Simulation summary

With SevenNet-0 (machine-learned potential), we obtain for PbLaO (P4/nmm) a shear modulus (VRH average) of 15.09 GPa, an isotropic Young's modulus in the Voigt–Reuss–Hill (VRH) scheme of 41.19 GPa, an elastic stiffness constant C$_{11}$ of 87.02 GPa, an elastic stiffness constant C$_{12}$ of 48.49 GPa, an elastic stiffness constant C$_{13}$ of 36.74 GPa and an elastic stiffness constant C$_{33}$ of 57.35 GPa. Calculations on ordered Ga$_{0.25}$Al$_{0.75}$As (Pm) with DFT (PBEsol) yield a shear modulus (VRH average) of 38.94 GPa, an isotropic Young's modulus in the Voigt–Reuss–Hill (VRH) scheme of 98.88 GPa, a Poisson's ratio (Hill) of 0.270, a Vickers hardness (empirical model) of 5.880 GPa and a longitudinal sound velocity v$_l$ (polycrystalline) of 5.496 km/s. Calculations on InLaCa$_2$N (P4/mmm) with PET-MAD-S 1.6 (machine-learned potential) yield a shear modulus (VRH average) of 38.77 GPa, an isotropic Young's modulus in the Voigt–Reuss–Hill (VRH) scheme of 95.67 GPa, an elastic stiffness constant C$_{11}$ of 95.18 GPa, an elastic stiffness constant C$_{12}$ of 35.77 GPa, an elastic stiffness constant C$_{13}$ of 39.02 GPa and an elastic stiffness constant C$_{33}$ of 126.2 GPa. With MACE-MPA-0 (machine-learned potential), we obtain for Sn$_4$Si$_3$Ge$_5$ (Cm) a shear modulus (VRH average) of 27.60 GPa, an isotropic Young's modulus in the Voigt–Reuss–Hill (VRH) scheme of 71.66 GPa, a Poisson's ratio (Hill) of 0.298 and a Vickers hardness (empirical model) of 4.167 GPa. With SevenNet-0 (machine-learned potential), we obtain for InCu$_4$Au (F$\bar{4}$3m) a shear modulus (VRH average) of 22.83 GPa, an isotropic Young's modulus in the Voigt–Reuss–Hill (VRH) scheme of 64.47 GPa, an elastic stiffness constant C$_{11}$ of 145.3 GPa, an elastic stiffness constant C$_{12}$ of 109.8 GPa, an elastic stiffness constant C$_{44}$ of 27.02 GPa and a Poisson's ratio (Hill) of 0.412. Calculations on Ni$_6$CoPt (Pmm2) with MACE-MPA-0 (machine-learned potential) yield a shear modulus (VRH average) of 85.38 GPa, an isotropic Young's modulus in the Voigt–Reuss–Hill (VRH) scheme of 225.9 GPa, a Poisson's ratio (Hill) of 0.323, a longitudinal sound velocity v$_l$ (polycrystalline) of 5.491 km/s, a speed of sound (shear waves, polycrystal) of 2.806 km/s and a Debye characteristic temperature from elastic data of 413.4 K. Calculations on Sr4Cd5La (P4/mmm) with MACE-MPA-0 (machine-learned potential) yield a shear modulus (VRH average) of 17.28 GPa, an isotropic Young's modulus in the Voigt–Reuss–Hill (VRH) scheme of 42.83 GPa, an elastic stiffness constant C$_{11}$ of 43.50 GPa, an elastic stiffness constant C$_{12}$ of 19.81 GPa, an elastic stiffness constant C$_{13}$ of 19.04 GPa and an elastic stiffness constant C$_{33}$ of 43.42 GPa. Calculations on hcp Cu (P63/mmc) with GFN1-xTB (tight binding) yield a shear modulus (VRH average) of 19.12 GPa, an isotropic Young's modulus in the Voigt–Reuss–Hill (VRH) scheme of 52.77 GPa, an E − E$_{fcc}$ of 0.59 meV/atom, a Poisson's ratio (Hill) of 0.380, a longitudinal sound velocity v$_l$ (polycrystalline) of 3.623 km/s and a speed of sound (shear waves, polycrystal) of 1.592 km/s. As measured, Cu (Fm-3m) has a shear modulus of 45 GPa (approximate), a Young's modulus of 129.8 GPa (298 K, OFHC grade), a longitudinal speed of sound of 4700 m/s (typical value) and a transverse speed of sound of 2.3 km/s (rolled). As measured, Cu (fcc, Fm-3m) has a Poisson's ratio of 0.35.